Ba3ErRu2O9 (P63/mmc, No. 194) was studied in DFT (r2SCAN), where its vibrational entropy (50 K) equals 36 J/(mol K), its vibrational entropy (100 K) equals 116 J/(mol K), its vibrational entropy (200 K) equals 260 J/(mol K), its vibrational entropy (298 K) equals 374 J/(mol K), its vibrational entropy (600 K) equals 606 J/(mol K) and its vibrational entropy (1000 K) equals 790 J/(mol K).
Zn2Fe3VO8 (C2/m, No. 12) was studied in r2SCAN+U, where its vibrational entropy (50 K) equals 11 J/(mol K), its vibrational entropy (100 K) equals 52 J/(mol K), its vibrational entropy (200 K) equals 158 J/(mol K), its vibrational entropy (298 K) equals 255 J/(mol K), its vibrational entropy (600 K) equals 466 J/(mol K) and its vibrational entropy (1000 K) equals 637 J/(mol K).